Simulation summary

SnTe3 (#129), initialized in the P21/m phase / r2SCAN+rVV10 / K0 49 GPa
MnPtGe (#194) / PBEsol / K0 152 GPa
Zr2SiGeO8 (#119) / SevenNet-0 (machine-learned potential) / K0 193 GPa
Cu20O8(AsO4)7(PO4) (#1) / r2SCAN+U / K0 92 GPa
CrNi3P4 (Pm) / r2SCAN / K0 138 GPa
Pt9CuAl2 (P4/mmm) / r2SCAN / K0 246 GPa